At the r2SCAN+DMFT at 600 K with a fixed double counting, paramagnetic level, LiTi(CN2)2 (Pbcn) (double counting: fixed, bands: r2scan, kelvin: 600) shows a band gap of the paramagnetic state from DMFT of 0.0 eV, a max. long-lived local moment mz (DMFT, PM phase) of 0.68 μ_B and a largest unscreened (instantaneous) local moment along one axis within DMFT of 1.44 μ_B.